formula, space group, theory, result
tetragonal RhPt6Au intermetallic, P4/mmm, r2SCAN, net magnetization 0.32 T; DOS spin polarization at EF -18 %
tetragonal NbMnPd14 intermetallic, P4/mmm, r2SCAN, net magnetization 0.25 T; DOS spin polarization at EF -22 %
EuLuAgTe3, Cmcm, r²SCAN+rVV10, net magnetization 0.47 T
hexagonal barium iron iridium oxide Ba3FeIr2O9, P63/mmc, r²SCAN+U, net magnetization 0.46 T; DOS spin polarization at EF -99 %